DFT results

With r2SCAN, we obtain for NaLiUSe3 in C2/m a unit cell volume (24 atoms) of 594.5 Å³. Calculations on hexagonal SrZnSb in P63/mmc with r2SCAN+rVV10 yield a volume of the unit cell of 163.8 Å³ and a number of formula units Z of 2. Calculations on monoclinic CaFeAs2 in P21/m with r2SCAN yield a conventional cell volume of 161.2 Å³ and a number of atoms in the cell of 8. Calculations on Rb4AuBr3 in Cmmm with r2SCAN yield a cell volume V (16 atoms) of 667.8 Å³ and a volume per atom of 41.74 Å³.